Computed values

formula	space group	method	result
Y3MoO6	R-3	r2SCAN+U	bandgap pressure coefficient αP 5.6 meV/GPa; calculated band gap volume deformation potential -0.89 eV; calculated change in the smallest direct energy gap per unit volumetric strain -1.00 eV; slope of ln(magnetic moment) vs. ln(volume) 0.12; incompressibility K 159 GPa
LaYTl2Te2S2	P2/m	DFT-PBEsol	mean atomic volume 31.3 Å³/atom